First-principles data

Q: What does DFT-r2SCAN give for CaTlSbBr2Cl4 (C2)?
A: The unit cell volume (Z = 2) is 614.4 Å³.

Task: estimate the DFT-PBEsol result for ordered AlAs₀.₂P₀.₈ (Cm).
Answer: unit cell volume 420.0 Å³ and number of atoms in the cell 20

Q: What does DFT-r2SCAN give for LaLiS₂ (R3̄m)?
A: The unit cell volume (hexagonal axes) is 279.0 Å³, the number of atoms in the cell is 12 and the volume per atom is 23.25 Å³.

Q: What does DFT-PBE give for MoTa₂Si₆ (C222)?
A: The unit cell volume (Z = 2) is 257.5 Å³.

Task: estimate the SevenNet-l3i5 (machine-learned potential) result for CuMnP₄ (P2/m).
Answer: unit cell volume 83.58 Å³ and number of atoms in the cell 6

Task: estimate the DFT-r2SCAN result for MnMgKSb₂ (I4̄m2).
Answer: unit cell volume 291.9 Å³ and number of formula units Z 2

Task: estimate the MACE-MPA-0+D3(BJ) (machine-learned potential) result for Ag₂Cs₂SiGeO₆ (C2).
Answer: unit cell volume 434.7 Å³ and number of formula units Z 2

Task: estimate the SevenNet-0 (machine-learned potential) result for Sr2RuAlO6 (Fm-3m) (remark: not the ground state).
Answer: unit cell volume 472.9 Å³ and number of formula units Z 4

Q: What does HSE06+D3(BJ) give for TiReS3Se (P3m1)?
A: The unit cell volume is 105.8 Å³ and the number of formula units Z is 1.

Task: estimate the DFT-PBEsol result for Al₂In₄NAs₅ (P3m1).
Answer: unit cell volume 288.2 Å³ and number of formula units Z 1

Q: What does SevenNet-l3i5 (machine-learned potential) give for awaruite (FeNi₃)?
A: The unit cell volume is 44.28 Å³ and the number of atoms in the cell is 4.

Task: estimate the DFT-r2SCAN result for ScZr3N4 (C2/m).
Answer: unit cell volume (16 atoms) 190.1 Å³

Q: What does DFT-PBE give for Li₄BO₂I₃ (C2)?
A: The unit cell volume is 1015 Å³, the number of atoms in the cell is 40 and the volume per atom is 25.38 Å³.

Q: What does DFT-PBEsol give for MgAs₂ (P2₁/m)?
A: The unit cell volume (Z = 2) is 116.7 Å³.

Q: What does DFT-HSE06 give for α-PbO2-type germanium dioxide (Pbcn)?
A: The unit cell volume (Z = 4) is 109.1 Å³.

Task: estimate the DFT-PBEsol result for AlCuTa (Cmmm).
Answer: unit cell volume 175.7 Å³ and number of formula units Z 4

Q: What does DFT-PBEsol give for Al₃N₂P (P3m1)?
A: The unit cell volume is 79.06 Å³ and the number of atoms in the cell is 6.

Task: estimate the DFT-r2SCAN result for Pt₄PdRu (P4/mmm).
Answer: unit cell volume (Z = 1) 89.40 Å³

Task: estimate the PET-MAD-S 1.6 (machine-learned potential) result for MnP-type palladium monogermanide.
Answer: unit cell volume 129.7 Å³, number of atoms in the cell 8 and volume per atom 16.21 Å³

Task: estimate the CHGNet 0.3.0 (machine-learned potential) result for Ti₃MgSr₄O₁₀ (I4̄m2).
Answer: unit cell volume (Z = 2) 490.2 Å³

Task: estimate the DFT-r2SCAN result for barium hydride iodide (P4/nmm).
Answer: unit cell volume (Z = 2) 175.7 Å³ and volume per atom 29.28 Å³

Task: estimate the DFT-HSE06 result for La2Au2AlInGa4 (Pmm2).
Answer: unit cell volume (10 atoms) 214.0 Å³

Task: estimate the DFT (LDA) result for Ga₄Te₃Se (P3m1).
Answer: unit cell volume 219.5 Å³, number of formula units Z 1 and volume per atom 27.44 Å³

Task: estimate the PET-OMat-S (machine-learned potential) result for Sn₄Mn₆HfGe₂ (P6/mmm).
Answer: unit cell volume (Z = 1) 209.8 Å³ and volume per atom 16.14 Å³